{"formula": "Cr2Cu2SrBaAs4", "sg": "C222, No. 21", "xc": "PBEsol+DMFT", "largest long-lived d-shell local moment in the paramagnetic state [μ_B]": 3.162, "maximum instantaneous local moment of a d shell [μ_B]": 3.514}
{"formula": "intermetallic TiAlIr2Co8", "sg": "P-4m2, No. 115", "xc": "PBEsol+DMFT", "largest long-lived d-shell local moment in the paramagnetic state [μ_B]": 0.702, "maximum instantaneous local moment of a d shell [μ_B]": 1.597, "quasi-particle mass in units of the bare band mass": 1.938}
{"formula": "intermetallic Ta3Cu", "sg": "Pm-3n, No. 223", "xc": "PBEsol+DMFT", "largest long-lived d-shell local moment in the paramagnetic state [μ_B]": 0.010, "maximum instantaneous local moment of a d shell [μ_B]": 0.506, "quasi-particle mass in units of the bare band mass": 1.002}
{"formula": "intermetallic Ti6IrCo", "sg": "I4/mmm, No. 139", "xc": "PBEsol+DMFT", "largest long-lived d-shell local moment in the paramagnetic state [μ_B]": 0.586, "maximum instantaneous local moment of a d shell [μ_B]": 1.673, "quasi-particle mass in units of the bare band mass": 1.424}
{"formula": "TiMn2Se6", "sg": "P-3m1", "case": "at 2 GPa", "xc": "PBEsol+DMFT", "largest long-lived d-shell local moment in the paramagnetic state [μ_B]": 3.016, "maximum instantaneous local moment of a d shell [μ_B]": 3.279}
{"formula": "V2FeCo3", "sg": "C2", "case": "+3% biaxial strain in the (001) plane", "xc": "PBEsol+DMFT", "largest long-lived d-shell local moment in the paramagnetic state [μ_B]": 1.360, "maximum instantaneous local moment of a d shell [μ_B]": 2.147, "quasi-particle mass in units of the bare band mass": 2.087}
{"formula": "Sc2CoAs (scandium cobalt arsenide)", "sg": "Amm2, No. 38", "xc": "PBEsol+DMFT", "largest long-lived d-shell local moment in the paramagnetic state [μ_B]": 0.268, "maximum instantaneous local moment of a d shell [μ_B]": 1.443}
{"formula": "cubic double perovskite WMnSr2O6", "xc": "PBEsol+DMFT", "largest long-lived d-shell local moment in the paramagnetic state [μ_B]": 4.770, "maximum instantaneous local moment of a d shell [μ_B]": 4.794}
{"formula": "atokite (SnPd3)", "case": "+1.5% (111) biaxial strain, out-of-plane dimension fixed", "xc": "PBEsol+DMFT", "largest long-lived d-shell local moment in the paramagnetic state [μ_B]": 0.000, "maximum instantaneous local moment of a d shell [μ_B]": 0.673, "quasi-particle mass in units of the bare band mass": 1.029}
{"formula": "Ag5Mn2Sb (silver manganese antimonide)", "sg": "I4/mmm, No. 139", "case": "using the Pd5Mn2Sb cell parameters", "xc": "PBEsol+DMFT", "largest long-lived d-shell local moment in the paramagnetic state [μ_B]": 3.662, "maximum instantaneous local moment of a d shell [μ_B]": 3.767}
{"formula": "CaPdNiP2 (calcium palladium nickel phosphide)", "sg": "I-4m2, No. 119", "case": "+3.6% uniaxial deformation along [001], cell otherwise fixed", "xc": "PBEsol+DMFT", "largest long-lived d-shell local moment in the paramagnetic state [μ_B]": 0.126, "maximum instantaneous local moment of a d shell [μ_B]": 0.982, "quasi-particle mass in units of the bare band mass": 1.292}
{"formula": "Zr2Co6B (zirconium cobalt boride)", "sg": "Fm-3m, No. 225", "xc": "PBEsol+DMFT", "largest long-lived d-shell local moment in the paramagnetic state [μ_B]": 0.246, "maximum instantaneous local moment of a d shell [μ_B]": 1.426, "quasi-particle mass in units of the bare band mass": 1.541}
{"formula": "intermetallic MnFe4Pt3", "sg": "Pm, No. 6", "case": "biaxial ε∥ = +1%, (001) plane", "xc": "PBEsol+DMFT", "largest long-lived d-shell local moment in the paramagnetic state [μ_B]": 2.705, "maximum instantaneous local moment of a d shell [μ_B]": 3.169}
{"formula": "intermetallic MgMnCu4Al2", "sg": "P4/mmm, No. 123", "xc": "PBEsol+DMFT", "remark": "not the ground state", "largest long-lived d-shell local moment in the paramagnetic state [μ_B]": 3.354, "maximum instantaneous local moment of a d shell [μ_B]": 3.526}
{"formula": "Ta2MoGe2Si4", "sg": "C2", "xc": "PBEsol+DMFT", "largest long-lived d-shell local moment in the paramagnetic state [μ_B]": 0.096, "maximum instantaneous local moment of a d shell [μ_B]": 1.722, "quasi-particle mass in units of the bare band mass": 1.028}
{"formula": "intermetallic SrNiCuGa", "sg": "R3m, No. 160", "xc": "PBEsol+DMFT", "largest long-lived d-shell local moment in the paramagnetic state [μ_B]": 0.060, "maximum instantaneous local moment of a d shell [μ_B]": 0.940, "quasi-particle mass in units of the bare band mass": 1.137}